DFT results

[r²SCAN with independent particles and HSE06's gap] YSc(BO3)2 in R-3: Abbe number (νd) = 58.3, polarization-dependent absorption edge shift = 0.28 eV, high-frequency dielectric constant ε∞ in the independent-particle approximation = 3.14, theoretical maximum solar cell efficiency for a film 500 nm thick = 0.0 %, optical absorption coefficient α at 589 nm = 0.00 per μm